Nb3V3Sn2 in R32, #155 by r²SCAN -> bulk modulus 146 GPa
A15 V3Pt by r²SCAN -> bulk modulus 212 GPa
Y2PtIn in P4/mmm, #123 by r²SCAN -> bulk modulus 80 GPa
NiRuRh2 in P4/mmm, #123 by r²SCAN -> bulk modulus 268 GPa
NaBGeO4 in I-4, #82 by MACE-MPA-0+D3(BJ) (machine-learned potential) -> bulk modulus 89 GPa
VFeCoNi in Pmmm, #47 by r²SCAN -> bulk modulus 184 GPa
Lu5Pd2Au in P4/ncc, #130 by r²SCAN -> bulk modulus 79 GPa
HfTi3PtB7 in P-3m1, #164 by r²SCAN -> bulk modulus 241 GPa
TaCoB in P-62m, #189, nonmagnetic calculation by r²SCAN -> bulk modulus 302 GPa
C49 HfSi2 in Cmcm, #63 by r²SCAN -> bulk modulus 136 GPa
Pb2Mn3O8 in P2_13, #198 by r²SCAN -> bulk modulus 98 GPa
La4PSeS2 in P2/m, #10 by r2SCAN+rVV10 -> bulk modulus 81 GPa
Sn2SbSe in R-3m by r²SCAN -> bulk modulus 55 GPa
CaSO3 in R-3, #148 by r²SCAN -> bulk modulus 51 GPa
Mg2LiAlSe4 in Cm by MACE-MPA-0 (machine-learned potential) -> bulk modulus 39 GPa
CoPd2O6 in P-31m, #162 by r2SCAN+U+rVV10 -> bulk modulus 81 GPa